Simulation summary

crystal & space group & system & method & remark & result \\
\hline
P4/mmm CoPt(001) on P-421m BaSe3(001) & - & - & r²SCAN+rVV10 with HSE06 band edges & this method failed a lab check: a barrier's change between two metals on one substrate & Schottky barrier Φ$_{n}$ 0.40 eV; Schottky barrier Φ$_{p}$ 1.45 eV \\
monoclinic CuInSeS & Cc, #9 & Cu vacancy, under the most favorable growth conditions for the defect & r²SCAN with HSE06 band edges & - & E$_{form}$ at the VBM (q = 0) 0.71 eV; E$_{form}$ at the VBM (q = -1) 0.76 eV \\